Simulation summary

According to r2SCAN with HSE06 band edges, Vac_P in AlGa₇P₈ (space group F4̄3m) (site 16e, (x, y, z) = (0.88, 0.88, 0.88), μ limit with the lowest defect E_form) (remark: further charges may be stable) has a formation energy with Fermi level at valence band top (charge -3) of 7.60 eV.
At the r2SCAN+rVV10 with HSE06 band edges level, Br on S's site in 1T-PtS2 (space group P-3m1) (in the growth that favours it most) shows a formation energy with Fermi level at valence band top (charge +1) of 1.18 eV and a formation energy with Fermi level at valence band top (charge -1) of 3.10 eV.
According to r2SCAN+rVV10 with HSE06 band edges, Ga_Al in AlGa₃Sb₄ (space group P4̄3m) (optimal growth conditions for forming the defect) has a formation energy with Fermi level at valence band top (charge 0) of -0.06 eV.
At the r2SCAN+rVV10 with HSE06 band edges level, F_Se in InCdPSe (space group R3m) (optimal growth conditions for forming the defect) (remark: further charges may be stable) shows a formation energy with Fermi level at valence band top (charge +1) of 0.01 eV and a formation energy with Fermi level at valence band top (charge -1) of 2.70 eV.
According to r2SCAN with HSE06 band edges, P_Si in BaSiN₂ (space group Cmce) (optimal growth conditions for forming the defect) has a formation energy with Fermi level at valence band top (charge +1) of -1.65 eV and a formation energy with Fermi level at valence band top (charge -1) of 4.93 eV.
According to r2SCAN with HSE06 band edges, Hᵢ in V₃AlO₉ (space group C2/c) (optimal growth conditions for forming the defect) has a formation energy with Fermi level at valence band top (charge +1) of -2.10 eV, a formation energy with Fermi level at valence band top (charge 0) of 0.64 eV and a formation energy with Fermi level at valence band top (charge -1) of 5.30 eV.
At the r2SCAN with HSE06 band edges level, C_O in CaAs₂O₆ (space group P3̄1m) (optimal growth conditions for forming the defect) (remark: further charges may be stable) shows a formation energy with Fermi level at valence band top (charge +4) of -4.29 eV, a formation energy with Fermi level at valence band top (charge +1) of 3.21 eV, a formation energy with Fermi level at valence band top (charge 0) of 6.15 eV and a formation energy with Fermi level at valence band top (charge -1) of 10.36 eV.
At the r2SCAN+rVV10 with HSE06 band edges level, Cl_O in Ge₃Sb₂O₉ (space group P6₃/m) (12i site at (0.1, 0.43, 0.1), under the growth conditions most favorable for the defect) shows a formation energy with Fermi level at valence band top (charge +1) of -0.64 eV, a formation energy with Fermi level at valence band top (charge 0) of 2.39 eV and a formation energy with Fermi level at valence band top (charge -1) of 3.90 eV.